First-principles data

When N1 Nd3 S3 in Pnma is calculated with HSE06 hybrid DFT, the energy of formation is -2.12 eV/atom.

When BaPd2As2 in P4/nmm is calculated with r2SCAN meta-GGA, the electrons per atom (filled shells, As 4p) is 3.8 and the band centre from the Fermi level (filled shells, As 4p) is -3.24 eV.